Computed values

Within r2SCAN+rVV10, K<sub>2</sub>(BF<sub>4</sub>)(HF<sub>2</sub>) (R3m) is found to have a formation energy of -2.89 eV per atom.